Simulation summary

ZrRh2Zn in P4/mmm by r²SCAN → ε2^inter(3 eV) 14, ε2^inter(5 eV) 14
LaScNi2 in Amm2, no. 38 by r²SCAN → ε2^inter(3 eV) 14, ε2^inter(5 eV) 8.1
Ba2EuO4 in I4/mmm by r²SCAN → ε2^inter(0.5 eV) 0.30, ε2^inter(0.75 eV) 0.72, ε2^inter(1 eV) 1.4, ε2^inter(1.25 eV) 1.5, ε2^inter(1.5 eV) 2.2, ε2^inter(2 eV) 2.0
ordered ZrAs0.2P0.8 in Immm, no. 71 by r²SCAN → ε2^inter(3 eV) 12, ε2^inter(5 eV) 9.6
BaIr2Sb2 in P21/m by r²SCAN → ε2^inter(3 eV) 7.5, ε2^inter(5 eV) 8.1
Sc2Zn5Ga in Cmcm by r²SCAN → ε2^inter(0.5 eV) 97, ε2^inter(0.75 eV) 55, ε2^inter(1 eV) 36, ε2^inter(1.25 eV) 35, ε2^inter(1.5 eV) 26, ε2^inter(2 eV) 14
Mg4Au2Zn in R-3m by r²SCAN → ε2^inter(0.5 eV) 76, ε2^inter(0.75 eV) 63, ε2^inter(1 eV) 43, ε2^inter(1.25 eV) 30, ε2^inter(1.5 eV) 24, ε2^inter(2 eV) 21
Ta2RhTe6 in C2/m, no. 12 by r2SCAN+rVV10 → ε2^inter(0.5 eV) 51, ε2^inter(0.75 eV) 34, ε2^inter(1 eV) 22, ε2^inter(1.25 eV) 14, ε2^inter(1.5 eV) 11, ε2^inter(2 eV) 11